At the r²SCAN+rVV10 level, La2AsTe [R-3m] shows a volume per atom of 31.6 Å^3/atom.
At the r²SCAN+rVV10 level, BiBrCl2 [Cm] shows a vacuum level difference between the two sides of the monolayer of 0.18 eV, a layer thickness d (between outermost atomic centres) of 3.24 Å, an interlayer distance in the bulk crystal of 6.15 Å and a shortest interlayer contact of 3.72 Å.